r2SCAN run on melilite-type Ba2ZnGe2OS6 finished: position of the strongest infrared absorption band = 683 cm^-1, integrated molar absorption coefficient of the strongest IR band = 1066 km/mol, total IR intensity = 4554 km/mol, highest polar longitudinal optical phonon frequency = 700 cm^-1
r2SCAN run on LuBiO4 [C2/c] finished: position of the strongest infrared absorption band = 371 cm^-1, integrated molar absorption coefficient of the strongest IR band = 730 km/mol, total IR intensity = 4344 km/mol, highest polar longitudinal optical phonon frequency = 639 cm^-1
r2SCAN run on RhSi3P2 [P1, #1] finished: position of the strongest infrared absorption band = 476 cm^-1, integrated molar absorption coefficient of the strongest IR band = 212 km/mol, total IR intensity = 1784 km/mol, highest polar longitudinal optical phonon frequency = 533 cm^-1
r2SCAN+U and HSE06 run on MnNbMoO6 [P4_2nm, #102] finished: position of the strongest infrared absorption band = 477 cm^-1, integrated molar absorption coefficient of the strongest IR band = 4525 km/mol, total IR intensity = 17972 km/mol, highest polar longitudinal optical phonon frequency = 825 cm^-1
r2SCAN run on AgScSnS4 [Imma, #74] finished: position of the strongest infrared absorption band = 248 cm^-1, integrated molar absorption coefficient of the strongest IR band = 976 km/mol, total IR intensity = 3334 km/mol, highest polar longitudinal optical phonon frequency = 363 cm^-1
r2SCAN run on caesium permanganate [Pnma, #62] finished: position of the strongest infrared absorption band = 965 cm^-1, integrated molar absorption coefficient of the strongest IR band = 440 km/mol, total IR intensity = 1368 km/mol, highest polar longitudinal optical phonon frequency = 1021 cm^-1
r2SCAN run on Ho3SbO3 [C2/m, #12] finished: position of the strongest infrared absorption band = 364 cm^-1, integrated molar absorption coefficient of the strongest IR band = 1824 km/mol, total IR intensity = 7069 km/mol, highest polar longitudinal optical phonon frequency = 590 cm^-1
r2SCAN run on Y3Ag3TiS8 [R-3m, #166] finished: position of the strongest infrared absorption band = 147 cm^-1, integrated molar absorption coefficient of the strongest IR band = 4414 km/mol, total IR intensity = 9024 km/mol, highest polar longitudinal optical phonon frequency = 320 cm^-1
r2SCAN run on inverse spinel magnesium orthostannate [Imma, #74] finished: position of the strongest infrared absorption band = 425 cm^-1, integrated molar absorption coefficient of the strongest IR band = 1028 km/mol, total IR intensity = 4088 km/mol, highest polar longitudinal optical phonon frequency = 724 cm^-1
r2SCAN run on MgBeS2 [Cm] finished: position of the strongest infrared absorption band = 422 cm^-1, integrated molar absorption coefficient of the strongest IR band = 582 km/mol, total IR intensity = 2124 km/mol, highest polar longitudinal optical phonon frequency = 601 cm^-1
r2SCAN run on wurtzite-stannite Cu2ZnGeS4 [Pmn21] finished: position of the strongest infrared absorption band = 359 cm^-1, integrated molar absorption coefficient of the strongest IR band = 236 km/mol, total IR intensity = 1551 km/mol, highest polar longitudinal optical phonon frequency = 397 cm^-1
r2SCAN+rVV10 and r2SCAN run on Cs3OCl [Pnma, #62] finished: position of the strongest infrared absorption band = 155 cm^-1, integrated molar absorption coefficient of the strongest IR band = 455 km/mol, total IR intensity = 1448 km/mol, highest polar longitudinal optical phonon frequency = 325 cm^-1
r2SCAN and HSE06 run on gadolinium digermanate [P1, #1] finished: position of the strongest infrared absorption band = 677 cm^-1, integrated molar absorption coefficient of the strongest IR band = 613 km/mol, total IR intensity = 7581 km/mol, highest polar longitudinal optical phonon frequency = 866 cm^-1
r2SCAN run on Sr3La(CN2)2F5 [Cm, #8] finished: position of the strongest infrared absorption band = 2054 cm^-1, integrated molar absorption coefficient of the strongest IR band = 4421 km/mol, total IR intensity = 9859 km/mol, highest polar longitudinal optical phonon frequency = 2127 cm^-1
r2SCAN run on M'-lutetium orthotantalate [P2/c, #13] finished: position of the strongest infrared absorption band = 657 cm^-1, integrated molar absorption coefficient of the strongest IR band = 1103 km/mol, total IR intensity = 5800 km/mol, highest polar longitudinal optical phonon frequency = 830 cm^-1
r2SCAN run on Pb2(C2O4)Cl2 [C2/m, #12] finished: position of the strongest infrared absorption band = 1649 cm^-1, integrated molar absorption coefficient of the strongest IR band = 4004 km/mol, total IR intensity = 6206 km/mol, highest polar longitudinal optical phonon frequency = 1731 cm^-1